Calculated properties

Within r2SCAN+U, chromium difluoride in P21/c, #14 (temperature: 300 K) is found to have a lattice thermal conductivity within one 100 nm grain (a) of 3.5 W/(m K), a lattice thermal conductivity within one 100 nm grain (b) of 4.0 W/(m K) and a lattice thermal conductivity within one 100 nm grain (c) of 7.8 W/(m K). Ga(i) diffusion in germanium (q=+1) was studied in DFT-HSE06, where its migration barrier (in all three dimensions) equals 1.23 eV. Ca3NbO6 in P21/c was studied in DFT-r2SCAN, where its bulk over shear modulus equals 2.19, its longitudinal sound speed equals 7.02 km/s, its transverse sound speed equals 3.74 km/s, its mean sound speed equals 4.18 km/s, its Debye temperature equals 526 K and its minimum lattice thermal conductivity equals 1.4 W/(m K). A (100) slab of HfMg6S8 in Fm-3m, #225 (top layer Mg2HfS4, then Mg4S4, from the bulk band edges) was studied in DFT-HSE06, where its surface electron affinity equals 2.8 eV. Within r2SCAN with HSE06 band edges, a vacant Mg site (Va(Mg)) in normal spinel magnesium orthotitanate in Fd-3m, #227 is found to have a zero phonon line (electron capture at charge -1) of 4.38 eV, a relaxation energy (electron capture at charge -1) of 1.05 eV, a mean phonon energy (electron capture at charge -1) of 74 meV, a lower bound on the Huang Rhys factor (electron capture at charge -1) of 14.1, a classical barrier to nonradiative capture (electron capture at charge -1) of 2.64 eV and an emission peak if radiative (electron capture at charge -1) of 3.33 eV. A (11-1) slab of Al2GaNa4Si3O12Br in Cc, #9 was studied in DFT-r2SCAN (remark: perhaps lowered by a distortion), where its surface energy equals 1.2 J/m². Within DFT-r2SCAN, Al2Ru2LaB in P4/mmm, #123 is found to have a mean interband ε2 from 800 to 2500 nm of 28. Within DFT-r2SCAN, KFe2Ni in Cmcm is found to have a density of 3.57 g/cm³, a cohesive energy of 3.03 eV/atom and a states at Fermi level of 0.626 per eV per atom. Within r2SCAN + SOC, 3R-tungsten diselenide (remark: The undoped crystal's own electrons and holes change the coefficient by 10 μV/K or more up to 10¹⁸ per cm³ at 900 K, and the second set's often at heavier doping and lower temperature too. Those values hang on the gap, and on giving electrons and holes the same relaxation time. r2SCAN usually makes a gap too narrow. HSE06 gives these bands a gap of 1.36 eV) is found to have a undoped conductivity over relaxation time (600 K) of 0.00030 ×10¹⁸ per Ω m s and a undoped conductivity over relaxation time (900 K) of 0.017 ×10¹⁸ per Ω m s. LiKS in P63/mmc, #194 was studied in DFT-r2SCAN, where its elastic constant (C11) equals 68.9 GPa, its elastic constant (C12) equals 17.1 GPa, its elastic constant (C13) equals 15.2 GPa, its elastic constant (C33) equals 41.9 GPa and its elastic constant (C44) equals 20.5 GPa. Cd2P3I in C2/c was studied in DFT-r2SCAN, where its bulk over shear modulus equals 1.80, its longitudinal sound speed equals 4.22 km/s, its transverse sound speed equals 2.38 km/s, its mean sound speed equals 2.65 km/s, its Debye temperature equals 273 K and its minimum lattice thermal conductivity equals 0.60 W/(m K). LaBa2CsBr8 in Pmmm, #47 was studied in r2SCAN+rVV10, where its hole mass (along b) equals 0.52 m_e and its hole mass (along a) equals 12 m_e.